{"compound": "Si3CGe2", "space_group": "No. 119", "method": "HSE06", "calculated band gap Eg [eV]": 0.00}
{"compound": "ordered Sn0.25Si0.5Ge0.25", "space_group": "No. 8", "method": "GW (G0W0@HSE06)", "calculated band gap Eg [eV]": 0.89}
{"compound": "Mg2PdAgGeSb", "space_group": "No. 11", "method": "r²SCAN+rVV10", "calculated band gap Eg [eV]": 0.00}
{"compound": "Be3Zn2Se5", "space_group": "No. 160", "method": "PBEsol", "calculated band gap Eg [eV]": 2.07}
{"compound": "GaSe", "space_group": "No. 139", "method": "r²SCAN+D3(BJ)", "calculated band gap Eg [eV]": 0.00, "expt.": "GaSe (β): band gap 2.1 eV (single crystal)"}
{"compound": "TlSr2Al2F11", "space_group": "No. 139", "method": "r2SCAN", "calculated band gap Eg [eV]": 6.39}
{"compound": "InSeCl7", "space_group": "No. 1", "system": "pressure: 3 GPa", "method": "HSE06+D3", "calculated band gap Eg [eV]": 4.17}
{"compound": "BeB12C2", "space_group": "No. 166", "system": "spin polarization neglected", "method": "r2SCAN", "calculated band gap Eg [eV]": 0.00}